PET-OMat-S (machine-learned potential) run on rhombohedral CNi3 finished: cell volume V (hexagonal axes) = 235.2 Å³, number of formula units Z = 6